{"compound": "Bi3LuO6", "space_group": "R-3, No. 148", "system": "O self-interstitial", "method": "r2SCAN with HSE06 band edges", "remark": "further charges may be stable", "(0/-2) CTL above the VBM [eV]": 1.17, "(0/-2) CTL below the CBM [eV]": 2.29}
{"compound": "B3NiW3", "space_group": "Cmcm, No. 63", "method": "r²SCAN", "σ_abs/V for a small spherical nanoparticle in water at λ = 400–700 nm [μm²/μm³]": 12, "σ_abs/V for a small spherical nanoparticle in water at λ = 700–1350 nm [μm²/μm³]": 4.3}
{"compound": "Al2Ba2O5", "space_group": "Imma, No. 74", "system": "holes", "method": "r2SCAN + spin-orbit coupling", "Seebeck coefficient S at room temperature and doping concentration 1e+18 cm⁻³ [uV/K]": 660, "Seebeck coefficient S at room temperature and doping concentration 1e+19 cm⁻³ [uV/K]": 462, "Seebeck coefficient S at room temperature and doping concentration 1e+20 cm⁻³ [uV/K]": 268, "Seebeck coefficient S at room temperature and doping concentration 1e+21 cm⁻³ [uV/K]": 126}
{"compound": "AlMn2Pt9", "space_group": "P4/mmm, No. 123", "method": "r2SCAN + spin-orbit coupling", "MCA constant [MJ/m³]": 0.083, "magnetic anisotropy ΔE [meV per magnetic atom]": 0.046, "spin magnetisation [T]": 0.59}
{"compound": "Au3Mg3Sr", "space_group": "P63/m, No. 176", "method": "r²SCAN", "average net Bader charge per Sr atom [e]": 1.42, "average net Bader charge per Mg atom [e]": 1.42, "average net Bader charge per Au atom [e]": -1.89}
{"compound": "CdSSeZn", "space_group": "P3m1, No. 156", "system": "calculated at 300 K", "method": "r²SCAN", "phonon thermal conductivity along the a axis [W/mK]": 5.7, "κL,b [W/mK]": 5.7, "c-axis phonon thermal conductivity kph [W/mK]": 6.5}
{"compound": "Ca2Ga3Rh2Sn", "space_group": "Cm, No. 8", "system": "(001) face, terminated by Ga over CaRh", "method": "r²SCAN", "work function φ [eV]": 4.17}
{"compound": "CoK4O4", "space_group": "P42/nmc, No. 137", "method": "r2SCAN+U", "potassium phonon band centre [cm-1]": 134, "cobalt phonon band centre [cm-1]": 287, "oxygen phonon band centre [cm-1]": 336}
{"compound": "Zr2N", "space_group": "P42/mnm", "method": "r²SCAN", "unscreened free-carrier plasma energy ħω_p [eV]": 3.98, "lowest principal unscreened plasma frequency [eV]": 3.17, "lowest bulk plasmon energy [eV]": 14.61, "solar absorptivity of the opaque material [%]": 49, "T_vis of a 10 nm film [%]": 32, "bandwidth of hyperbolic dispersion [eV]": 0.00}
{"compound": "NiPt2", "space_group": "Pnma, No. 62", "method": "r²SCAN", "D(EF) with spin-orbit interaction [per eV per atom]": 0.96, "cohesion energy calculated with SO coupling [eV atom⁻¹]": 5.04}
{"compound": "Ti2CuAl3", "space_group": "Cmmm", "method": "EAM (force field)", "remark": "doubtful: it relaxed to a cell whose proportions differ from the given one's by over 8%", "K0 [GPa]": 77}
{"compound": "AuBiOSe", "space_group": "Cmme, No. 67", "system": "lattice fixed to that of AuBiOS", "method": "SCAN", "electronic DOS in a window of about ±0.2 eV centered on the Fermi energy [states/eV per atom]": 0.039}
{"compound": "LiNbO6W", "space_group": "P-421m, No. 113", "method": "r²SCAN", "bulk modulus divided by modulus of rigidity": 1.76, "longitudinal speed of sound [km/s]": 5.77, "S-wave velocity VS [km/s]": 3.28, "mean sound speed [km/s]": 3.65, "Debye temperature TD [K]": 484, "minimum phonon thermal conductivity [W/mK]": 1.4}
{"compound": "Be3Co4Si", "space_group": "Im-3m, No. 229", "method": "r²SCAN", "K0 [GPa]": 233}
{"compound": "BeCd2HgS4", "space_group": "R3m, No. 160", "method": "HSE06", "calculated electronic band gap [eV]": 1.91}
{"compound": "FeIr", "space_group": "R-3m, No. 166", "method": "r²SCAN", "nearest-neighbour bond length d(Fe–Ir) [Å]": 2.63}
{"compound": "Nb3Te4", "space_group": "P63/m, No. 176", "system": "dilute Si solute", "method": "r2SCAN+rVV10", "remark": "it replaces Te; with a chemical potential of -0.85 eV for the replaced atom", "heat of solution ΔH_sol from the pure element [eV]": 0.08}
{"compound": "Sc3PdAl3Sn2", "space_group": "P-62m", "system": "119Sn Mössbauer spectrum", "method": "r²SCAN", "isomer shift (IS) at the Sn site relative to CaSnO3 or SnO2 [mm/s]": 1.71, "QS(Sn) [mm/s]": 0.94, "zz component of the Sn electric-field-gradient tensor in its principal axis system [×10²¹ V/m²]": -11.3, "EFG asymmetry parameter η at the Sn site": 0.00}
{"compound": "RbNaLi6Si2O8", "space_group": "C2/m", "system": "holes", "method": "HSE06 + spin-orbit coupling", "remark": "The holes are so heavy that they may hop rather than move in bands, which the calculation assumes", "peak τ-scaled power factor σS²/τ at room temperature [×10¹⁰ W/(m K² s)]": 6.6, "peak τ-scaled power factor σS²/τ at 600 K [×10¹⁰ W/(m K² s)]": 7.9, "peak τ-scaled power factor σS²/τ at 900 K [×10¹⁰ W/(m K² s)]": 8.4}
{"compound": "Cl6Cu2In", "space_group": "C2/c, No. 15", "method": "r2SCAN+U+rVV10", "net magnetization [Bohr magnetons per atom]": 0.11}
{"compound": "Fr2AmB2O7", "space_group": "C2/c", "method": "r²SCAN", "convex hull distance ΔE_hull [meV atom⁻¹]": 0.0, "crystallographic density Dx [g cm⁻³]": 6.35, "formation energy E_f calculated with spin–orbit coupling (SOC) [eV atom⁻¹]": -2.430}
{"compound": "ZnIn2SnP4", "space_group": "I-42m", "system": "at 300 K", "method": "r²SCAN", "phonon thermal conductivity along the a axis [W/mK]": 38, "κL,b [W/mK]": 38, "c-axis phonon thermal conductivity kph [W/mK]": 39}
{"compound": "AsPt8Sr2", "space_group": "Amm2, No. 38", "method": "r²SCAN", "Sr 4d PDOS at EF (states/eV/Sr atom)": 0.13, "Pt 5d PDOS at EF (states/eV/Pt atom)": 0.47, "As 4s PDOS at EF (states/eV/As atom)": 0.040, "As 4p PDOS at EF (states/eV/As atom)": 0.26}
{"compound": "NbS2", "space_group": "R3m", "method": "r2SCAN+D3(BJ)", "crystallographic density Dx [g cm⁻³]": 4.528, "average nearest-neighbor distance [Å]": 2.471, "lattice parameter a [Å]": 3.350, "unit-cell edge length c [Å]": 35.54, "average distance between Nb and its 6 nearest neighbours [Å]": 2.472, "lab value": "NbS2 (phase not stated): density = 4.4 g/cm³"}
{"compound": "Sc2(SeO3)3", "space_group": "P63/m", "system": "electrons", "method": "r2SCAN + spin-orbit coupling", "peak τ-scaled power factor σS²/τ at room temperature [×10¹⁰ W/(m K² s)]": 5.3, "peak τ-scaled power factor σS²/τ at 600 K [×10¹⁰ W/(m K² s)]": 12, "peak τ-scaled power factor σS²/τ at 900 K [×10¹⁰ W/(m K² s)]": 16}
{"compound": "Am3GaNiS7", "space_group": "P63, No. 173", "method": "r²SCAN", "formation energy per atom [eV atom⁻¹]": -1.50}
{"compound": "Ba2InMnTe5", "space_group": "Cmc21, No. 36", "method": "r2SCAN+rVV10", "average Bader volume of Ba [Å3]": 28.7, "average Bader volume of Mn [Å3]": 15.4, "average Bader volume of In [Å3]": 23.1, "average Bader volume of Te [Å3]": 43.9}
{"compound": "P63/mmc Pm(0001) on Imma Ca3GeO(121)", "method": "r2SCAN+rVV10", "remark": "this method failed a lab check: work of separation", "ideal work of separation (W_sep) [J m-2]": 1.04}
{"compound": "AmFe4Gd3O12", "space_group": "Pm, No. 6", "method": "HSE06", "calculated Eg (direct) [eV]": 3.17}
{"compound": "In0.125Al0.375Ga0.5N/Ga0.8125In0.1875N heterostructure on GaN(0001)", "method": "HSE06 + spin-orbit coupling", "ΔEc (Ga0.8125In0.1875N relative to In0.125Al0.375Ga0.5N) [eV]": -0.570, "calculated band gap Eg of Ga0.8125In0.1875N [eV]": 2.39}
{"compound": "TaB2(0001)/Ta2O5(100)", "method": "r2SCAN+rVV10", "remark": "this method failed a lab check: work of separation", "ideal work of separation (W_sep) [J m-2]": 2.67}
{"compound": "Cr2ErO8Sm", "space_group": "F222, No. 22", "method": "r2SCAN+U shifted to the HSE06 gap", "remark": "4f levels left out", "calculated absorption threshold measured from the band-gap energy [eV]": 0.31, "optical absorption edge at 10 μm⁻¹ (direct transitions only) [eV]": 2.34, "coefficient of direct absorption for 589 nm light [per μm]": 0.00, "theoretical maximum power conversion efficiency of a 0.5 μm thick solar cell from direct absorption [%]": 9.6}